DFT results

HSE06 + SOC gives the AlP/In0.0625Ga0.9375P0.75Sb0.25 heterojunction on GaP(001) an electron barrier from the first layer into the second of 0.413 eV, a hole barrier from the first layer into the second of -1.40 eV, a computed first layer's gap of 2.20 eV and a computed second layer's gap of 1.22 eV.
r2SCAN+rVV10 shifted to the HSE06 gap predicts that HgIn2TeS3 [P1] has a refractive index at long wavelengths of 2.64, an electronic permittivity of 6.96, a refractive index at 589 nm of 3.00, a birefringence at long wavelengths of 0.093, a birefringence at 589 nm of 0.134 and an onset of direct absorption at 1 per μm of 1.78 eV.
r²SCAN gives Au1 N1 V3 [Cmmm] an electrons per atom (filled shells, V 3d) of 3.8, a band centre from the Fermi level (filled shells, V 3d) of -2.11 eV, an electrons per atom (filled shells, Au 5d) of 9.5, a band centre from the Fermi level (filled shells, Au 5d) of -5.38 eV, an electrons per atom (filled shells, N 2p) of 4.2 and a band centre from the Fermi level (filled shells, N 2p) of -6.19 eV.
r2SCAN+U predicts that Ca3Fe4Mo6O24 [P-1] has an effective density of valence states at 300 K of 1.2e+20 per cm³, a distance to the next valence band of its spin of 0.08 eV and a distance to the valence top of the other spin of 1.44 eV.
r²SCAN predicts that NaZr6Ni3As7 [P-6m2] has a shear modulus of 48 GPa and a Young's modulus of 124 GPa.
r²SCAN predicts that Bi1 S5 Sc3 Se1 [P2_1/m] has a volume of 21.6 Å³ per atom.
r2SCAN+rVV10 predicts that Ba1 Co1 Sn1 [P4/nmm] has a sizes of spin moments (with spin-orbit coupling, Co) of 1.82 μB.
r2SCAN+rVV10 predicts that cinnabar-type HgSe has a density of 8.83 g/cm³, an energy above competing phases of -157 meV/atom and a cohesive energy of 1.96 eV/atom. Measurements on HgSe (F-43m) find a cohesive energy of 80 kcal/mol. Measurements on HgSe (cubic, F-43m) find a density of 8.26 g/cm³.
r²SCAN predicts that B1 Fe14 La2 [P4_2/mnm] has a mean Bader basin volume (La) of 21.1 Å³, a mean Bader basin volume (Fe) of 13.3 Å³ and a mean Bader basin volume (B) of 10.6 Å³.
r2SCAN+rVV10 with HSE06 band edges gives Li_i in S2 Zr1 [R-3m] (in the growth that favours it most) a formation energy with Fermi level at valence band top (charge +1) of -1.64 eV and a formation energy with Fermi level at valence band top (charge 0) of -0.02 eV.
HSE06 gives N2 Nd1 Pa1 Se1 [I4mm] (remark: 4f levels left out) a computed band gap of 2.44 eV.
r2SCAN+U predicts that Fe4 K2 O7 [P-31m] has a shear modulus of 59 GPa and a Young's modulus of 153 GPa.
r²SCAN predicts that NaMoSbO5 [P21/c] has a bulk modulus of 42 GPa.
r²SCAN gives Na2CuRhCl6 [R3] an electron effective mass of 1.30 electron masses.
r²SCAN gives Al2 Pd9 Sn1 [P4/mmm] a field gradient Vzz (Al) of -0.06 ×10²¹ V/m², a field gradient's asymmetry (Al) of 0.00, a quadrupole coupling size (Al) of 0.201 MHz, a highest NQR line (Al) of 0.060 MHz, a field gradient Vzz (Sn) of 1.65 ×10²¹ V/m² and a field gradient's asymmetry (Sn) of 0.00.
r²SCAN predicts that Na1 P3 Zn4 [R-3m] has an electron mass (in the ab plane) of 0.26 m_e and an electron mass (along c) of 0.45 m_e.
r²SCAN predicts that rutile-type RhO2 has a rms displacement along one axis at 0 K (Rh) of 0.027 Å and a rms displacement along one axis at 0 K (O) of 0.050 Å.
HSE06 with r2SCAN's spin-orbit shift gives a Ca(OH)2/GaS van der Waals heterostructure a computed lower sheet's gap of 3.30 eV and a computed upper sheet's gap of 5.13 eV.
r2SCAN+rVV10, an upper bound predicts that Sn5P12S5 [Pm] has a depth of the polar well of 6.3 meV per atom and a barrier to reversing the polarisation of 17.6 meV per atom.
B3LYP gives Mg3Se2Te [Imm2] a volume of 29.4 Å³ per atom.
r²SCAN gives F4 H2 Pb1 [Fddd] an electrons per atom (filled shells, F 2p) of 5.6 and a band centre from the valence band top (filled shells, F 2p) of -2.92 eV.
r2SCAN+DMFT at 600 K with a fixed double counting predicts that Co1 V7 [Im-3m] (remark: with mostly assumed scattering) has a paramagnet's electronic thermal conductivity at 600 K by DMFT of 57.1 W/(m K).
r2SCAN+U gives Cr1 La1 O4 Sr1 [I4mm] an electron effective mass of 0.73 electron masses.
r²SCAN predicts that Ti1 W8 [I4/mmm] has a magnetic moment of 0.00 μB per atom.
r2SCAN+U gives the (1 0 0) facet of Ni2 O4 Ti1 [Fd-3m] (terminated by a half-occupied layer of Ni2O4, with Ti beneath) a surface energy of 1.55 J/m².
r²SCAN predicts that Sn-119 Moessbauer spectrometry of Au2 Ba3 Sn7 [Cmmm] has a mean isomer shift against CaSnO3 or SnO2 of 2.37 mm/s.
r²SCAN predicts that TiGe2(010)/Ge(001) interface with Pt substituted for Ti (1.24×10¹⁴ per cm²) (remark: another sort of site lies lower; the contact is strongly strained; an idealized interface; this method failed its lab check) has an energy relative to the main interface site (in place of Ti, in the interior of TiGe2) of 1.81 eV.
r2SCAN with HSE06 band edges predicts that Tb_Sr in B2 Mg1 O5 Sr1 [P2_1/c] (in the growth that favours it most) has a formation energy with Fermi level at valence band top (charge +1) of -3.33 eV, a formation energy with Fermi level at valence band top (charge 0) of 2.48 eV and a formation energy with Fermi level at valence band top (charge -1) of 7.51 eV.
PET-OMat-S (machine-learned potential) gives Li2 Na1 P1 [Fm-3m] a bulk modulus of 39 GPa.
r2SCAN+rVV10 gives the (1 0 1) facet of Cd3 S1 Se2 [Cc] a surface energy of 0.51 J/m².
r²SCAN gives Zr2Ni2Ga [P4/mbm] a shear modulus of 58.6 GPa, a Young's modulus of 155 GPa, a Poisson ratio of 0.32, a density of 7.65 g/cm³, a hydrostatic bulk modulus of 147 GPa and a universal anisotropy index of 0.12.
r2SCAN shifted to the HSE06 gap gives 4H-Ge a refractive index at long wavelengths of 3.87, an electronic permittivity of 15.0, a refractive index at 589 nm of 4.95, a birefringence at long wavelengths of 0.005, a birefringence at 589 nm of 0.386 and an onset of direct absorption at 1 per μm of 0.82 eV. In the lab, Ge (diamond, Fd-3m) shows a refractive index of 4 (300 K) and an electronic permittivity of 16.2.